First-principles data

We ran r2SCAN on a learned potential's paths on Y migration by the vacancy mechanism in beta-Y2Si2O7 (C2/m) (charge: 3, path: the easiest) and found that its E_mig is 1.41 eV.